CsAlP2TeS6 [C2]
functional: r2SCAN+rVV10 shifted to the HSE06 gap
principal index of refraction at λ = 589 nm with vibration direction 3° from c: 2.15
refractive index at 589 nm nearly normal to the bc plane: 2.54
real part of the refractive index for E ∥ b at 589 nm: 2.54

PdCr6S8 [R-3]
functional: r2SCAN shifted to the HSE06 gap
ordinary-ray index of refraction at a wavelength of 589 nm: 3.26
refractive index n in the crystallographic c direction at λ = 589 nm: 3.87

CuCoCrO4 [P4122]
functional: r2SCAN+U shifted to the HSE06 gap
ordinary-ray index of refraction at a wavelength of 589 nm: 2.97
refractive index n in the crystallographic c direction at λ = 589 nm: 3.05

Sr3YFeO6 [R-3c]
functional: r2SCAN+U shifted to the HSE06 gap
ordinary-ray index of refraction at a wavelength of 589 nm: 1.97
refractive index n in the crystallographic c direction at λ = 589 nm: 2.06

InSn2Br5 [I4/mcm]
functional: r2SCAN+rVV10 shifted to the HSE06 gap
ordinary-ray index of refraction at a wavelength of 589 nm: 2.69
refractive index n in the crystallographic c direction at λ = 589 nm: 2.56

(NH4)2Nd2(CO3)(C2O4)3·2H2O [P-1]
functional: r2SCAN+rVV10 shifted to the HSE06 gap
refractive index at 589 nm for light polarized at 31° to a: 1.62
n(589 nm) at 31° from the b axis: 1.63
principal index of refraction at λ = 589 nm with vibration direction 41° from c: 1.71

ordered Cs0.75Na0.25O2 [I-42m]
functional: r2SCAN shifted to the HSE06 gap
ordinary-ray index of refraction at a wavelength of 589 nm: 1.57
refractive index n in the crystallographic c direction at λ = 589 nm: 1.60

FeNbMoO6 [P42nm]
functional: r2SCAN+U shifted to the HSE06 gap
ordinary-ray index of refraction at a wavelength of 589 nm: 2.91
refractive index n in the crystallographic c direction at λ = 589 nm: 2.76

CaLaBiTe [R3m]
functional: r2SCAN+rVV10 shifted to the HSE06 gap
ordinary-ray index of refraction at a wavelength of 589 nm: 3.91
refractive index n in the crystallographic c direction at λ = 589 nm: 3.76

CsTbCdTe3 [Cmcm]
functional: r2SCAN+rVV10 shifted to the HSE06 gap
RI at 589 nm (along a): 2.92
real part of the refractive index for E ∥ b at 589 nm: 2.65
refractive index n in the crystallographic c direction at λ = 589 nm: 2.89

BiSe2 [P1]
functional: r2SCAN shifted to the HSE06 gap + spin-orbit coupling
refractive index at 589 nm for light polarized at 3° to a: 4.01
principal index of refraction at λ = 589 nm with vibration direction 26° from c: 4.27
n(589 nm) at 43° from the b axis: 4.95

(H3O)Al(H5O2)F5·2H2O [Pc]
functional: r2SCAN+rVV10 shifted to the HSE06 gap
real part of the refractive index for E ∥ b at 589 nm: 1.39
refractive index at 589 nm nearly normal to the bc plane: 1.41
principal index of refraction at λ = 589 nm with vibration direction 8° from c: 1.43

alpha-NiMoO4 [C2/m]
functional: r2SCAN+U shifted to the HSE06 gap
principal index of refraction at λ = 589 nm with vibration direction 51° from c: 2.29
real part of the refractive index for E ∥ b at 589 nm: 2.30
refractive index at 589 nm for light polarized at 27° to a: 2.31

C2H18MnN2O12S2 [P-1]
functional: r2SCAN+U+rVV10 shifted to the HSE06 gap
n(589 nm) at 17° from the b axis: 1.55
refractive index at 589 nm for light polarized at 43° to a: 1.56
principal index of refraction at λ = 589 nm with vibration direction 28° from c: 1.57

PtAl2Br4Cl4 [C2/m]
functional: r2SCAN+rVV10 shifted to the HSE06 gap
principal index of refraction at λ = 589 nm with vibration direction 34° from c: 1.72
real part of the refractive index for E ∥ b at 589 nm: 1.89
refractive index at 589 nm for light polarized at 38° to a: 1.98

Rb3ZrSe3 [C2/m]
functional: r2SCAN+rVV10 shifted to the HSE06 gap
refractive index at 589 nm for light polarized at 12° to a: 2.07
real part of the refractive index for E ∥ b at 589 nm: 2.13
principal index of refraction at λ = 589 nm with vibration direction 26° from c: 2.49

ordered Hg0.5Cd0.5S [P2_1/m]
functional: r2SCAN+rVV10 shifted to the HSE06 gap
principal index of refraction at λ = 589 nm with vibration direction 31° from c: 2.57
real part of the refractive index for E ∥ b at 589 nm: 2.96
refractive index at 589 nm for light polarized at 35° to a: 3.19

C4H16B5NO11 [P1]
functional: r2SCAN+rVV10 shifted to the HSE06 gap
refractive index at 589 nm for light polarized at 36° to a: 1.48
principal index of refraction at λ = 589 nm with vibration direction 19° from c: 1.49
n(589 nm) at 52° from the b axis: 1.53

KMgInCl4 [P2_1/m]
functional: r2SCAN+rVV10 shifted to the HSE06 gap
real part of the refractive index for E ∥ b at 589 nm: 1.80
refractive index at 589 nm nearly normal to the bc plane: 1.80
principal index of refraction at λ = 589 nm with vibration direction 8° from c: 1.83

Cs2Sr2NpS6 [C2/m]
functional: r2SCAN+rVV10 shifted to the HSE06 gap
principal index of refraction at λ = 589 nm with vibration direction 13° from c: 2.59
refractive index at 589 nm for light polarized at 40° to a: 2.94
n(589 nm) at 41° from the b axis: 3.21

Li3Tb3ZrS8 [R-3m]
functional: r2SCAN shifted to the HSE06 gap
ordinary-ray index of refraction at a wavelength of 589 nm: 2.64
refractive index n in the crystallographic c direction at λ = 589 nm: 2.44

K3Yb(BO3)2 [Pnnm]
functional: r2SCAN shifted to the HSE06 gap
RI at 589 nm (along a): 1.56
real part of the refractive index for E ∥ b at 589 nm: 1.60
refractive index n in the crystallographic c direction at λ = 589 nm: 1.60

C2H18MgN2O12S2 [P-1]
functional: r2SCAN+rVV10 shifted to the HSE06 gap
n(589 nm) at 22° from the b axis: 1.53
refractive index at 589 nm for light polarized at 48° to a: 1.55
principal index of refraction at λ = 589 nm with vibration direction 38° from c: 1.56

NaCuMnSe2 [P3m1]
functional: r2SCAN shifted to the HSE06 gap
ordinary-ray index of refraction at a wavelength of 589 nm: 2.78
refractive index n in the crystallographic c direction at λ = 589 nm: 2.69